Calculated properties

formula & symmetry & method & result \\
\hline
Fe₃CoAl₄ & Cmmm & DFT-r2SCAN & unit-cell volume (16 atoms) 196.0 Å³ \\
TlPuSn₂Cl₈ & P1̄ & r2SCAN+rVV10 & unit cell volume (Z = 1) 365.0 Å³ \\